Computed values

orthorhombic Pd3GeBi2 [Cmc21] was studied in r2SCAN, where its Pd 4d projected DOS at the Fermi level (states/eV per Pd atom) equals 0.19, its Ge 4s projected DOS at the Fermi level (states/eV per Ge atom) equals 0.083, its Ge 4p projected DOS at the Fermi level (states/eV per Ge atom) equals 0.25, its Bi 6s projected DOS at the Fermi level (states/eV per Bi atom) equals 0.037 and its Bi 6p projected DOS at the Fermi level (states/eV per Bi atom) equals 0.38.

monoclinic Ta3Bi7O18 [C2/m] was studied in r2SCAN, where its calculated smallest direct gap including spin–orbit coupling (SOC) equals 2.57 eV.

Experiment gives Li2Si (C2/m) a density of 1.364 g/cm³. trigonal Li2Si [P3121] (non-spin-polarized) was studied in r2SCAN, where its crystal density equals 1.53 g/cm³, its cohesive energy equals 2.67 eV/atom and its electronic density of states at the Fermi level N(EF) equals 0.19 per eV per atom.

Ir3Zn4 [P63/m] was studied in r2SCAN, where its plasma frequency ωp equals 3.50 eV, its Fermi-surface rms average of vF equals 3.80 ×10⁵ m/s, its bulk resistivity × electron mean free path equals 17.3 ×10⁻¹⁶ Ω m², its smallest principal plasma frequency equals 3.13 eV, its plasma frequency along the direction where it is highest equals 4.13 eV and its ρ × λ (best axis) equals 13.1 ×10⁻¹⁶ Ω m².

Within r2SCAN, hexagonal La3Ca2Ge3 [P63/mcm] is found to have a maximum magnetic moment on an individual atom of 0.07 μB, a magnetisation μ0M of 0.00 T and a magnitude of the spin polarization at the Fermi level of 0.00 %.

triclinic Mo2Ag2O7 was studied in r2SCAN + SOC, where its thermoelectric power of the undoped crystal along its lowest-resistivity direction at 900 K equals -399 μV/K, its zero-doping Seebeck coefficient at 900 K in the second most conductive principal direction equals -318 μV/K and its Seebeck coeff. (intrinsic, 3rd most conductive direction, 900 K) equals -159 μV/K.

When ZnCu2GeTe4 (stannite, I-42m) is measured, the density is 6.067 g/cm³ (300 K, X-ray). Within HSE06, tetragonal ZnCu2GeTe4 [I-4] is found to have a calculated direct band gap of 0.83 eV, a calculated SOC-corrected band gap of 0.48 eV, a crystal density of 5.85 g/cm³ and a formation energy ΔEcp relative to the most competing phases of -6 meV/atom.

PdCu6Sn [P-6m2] was studied in r2SCAN, where its elastic stiffness C11 equals 200 GPa, its elastic stiffness C12 equals 137 GPa, its elastic stiffness C13 equals 104 GPa, its elastic stiffness C33 equals 244 GPa and its elastic stiffness C44 equals 36.2 GPa.

Within HSE06, orthorhombic ZnPb3SSe3 [Amm2] (external pressure of 1.5 GPa) is found to have a calculated Eg (direct) of 0.752 eV.

Within r2SCAN, hexagonal InAuLu [P-62m] is found to have a width of the photon-energy range with hyperbolic dispersion of 0.26 eV and an avg. Im ε_inter for λ from 800 to 2500 nm of 26.

Within r2SCAN, BaCa2LaIr [P4/mmm] is found to have a colour parameter L* of 76, a redness (a*) of 0.00, a CIELAB yellow-blue coordinate b* of -5 and a C* of 5.

Within r2SCAN+U, monoclinic CoAgNa2F7 [C2/c] is found to have a calculated bandgap of 1.2 eV.